Computed values

r2SCAN+rVV10 run on NiB12H12 [C2/c, No. 15] finished: effective mass of holes at 3° to the a-axis = 3.0 m₀, b-axis hole effective mass = 4.5 m₀, hole mass 3° off the ab-plane normal = 8.2 m₀
r2SCAN+rVV10 run on C18H18ClNO [P-1] finished: effective mass of holes at 10° to the a-axis = 23 m₀
r2SCAN meta-GGA run on Na2PdIrF8 [P-1] finished: hole effective mass at 21° from the b axis = 17 m₀, effective hole mass 23° away from the [1−10] direction = 22 m₀, hole mass 8° off the ab-plane normal = 37 m₀
r2SCAN meta-GGA run on Na3Y3IrO8 [R-3m] finished: m* of holes parallel to the (001) plane = 3.3 m₀, m*h,∥c = 26 m₀
r2SCAN+rVV10 run on SbTeBr [P3m1, No. 156] finished: m* of holes parallel to the (001) plane = 0.80 m₀, m*h,∥c = 0.40 m₀
r2SCAN meta-GGA run on TlRuF6 [R-3m] finished: m* of holes parallel to the (001) plane = 2.6 m₀, m*h,∥c = 1.6 m₀
r2SCAN+rVV10 run on ZnTe [P-3m1, No. 164] finished: m* of holes parallel to the (001) plane = 0.62 m₀, m*h,∥c = 1.8 m₀; vs lab value: ZnTe (zinc blende, F-43m): hole mass 0.6 m_e (single value); ZnTe (zincblende, F-43m): hole mass 0.6 m_e
r2SCAN+rVV10 run on IrAsS4 [C2/m, No. 12] finished: b-axis hole effective mass = 0.43 m₀, effective hole mass 27° away from the [101] direction = 1.0 m₀, effective hole mass 15° away from the [10−1] direction = 8.7 m₀